First-principles data

| crystal | space group | method | remark | result |
|---|---|---|---|---|
| InGa2O3N | Cc | HSE06 | - | conventional cell volume (Z = 4) 332.6 Å³; volume per atom 11.88 Å³ |
| Mg2Zn2SeTe3 | Pmm2 | WC | - | unit-cell volume 236.3 Å³; number of formula units Z 1 |
| Hf4WMn5 | P4/mmm | r2SCAN | doubtful | conventional cell volume 154.2 Å³; number of formula units Z 1; volume per atom 15.42 Å³ |
| SrC2N2S2 | C2/c | PBEsol | - | cell volume (28 atoms) 519.9 Å³ |
| SnSi4C3Ge2 | I-4m2 | SCAN | - | conventional cell volume 304.5 Å³; number of formula units Z 2 |
| Cs2KP | Pmmn | r²SCAN+rVV10 | - | unit cell volume (8 atoms) 300.3 Å³ |
| Ta3MoAs4 | C2 | r²SCAN+SOC | - | cell volume V (Z = 2) 272.7 Å³ |
| InGaAl2Sb4 | Cm | PBEsol | - | unit cell volume 485.7 Å³; number of formula units Z 2 |
| Sr2InAu3Sn4 | P-4m2 | HSE06 | - | cell volume V (10 atoms) 257.8 Å³ |
| Hf3NbN4 | C2/c | r2SCAN | - | volume of the unit cell 362.8 Å³; number of atoms in the cell 32; volume per atom 11.34 Å³ |
| Rh5Si3 | Pbam | r2SCAN | - | conventional cell volume 211.3 Å³; number of atoms in the cell 16 |
| GaAlAsSb | Pmc21 | SG4 | - | cell volume V 204.6 Å³; number of formula units Z 2 |